Calculated properties

r2SCAN+rVV10 gives SrHgNpBr6 [P312] a mean atoms-in-molecules (AIM) charge on Sr of 1.59 e, a mean atoms-in-molecules (AIM) charge on Hg of 0.07 e, a mean atoms-in-molecules (AIM) charge on Np of 2.12 e and a mean atoms-in-molecules (AIM) charge on Br of -0.63 e.